Formula; Functional; Remark; Hole barrier from the film into the substrate [eV]; Electron barrier from the substrate into the film [eV]
P2/c GdTaO4(11-1) on I4/mcm SrS2(100); r²SCAN+rVV10 with HSE06 band edges; 4f levels left out; -3.37; -0.142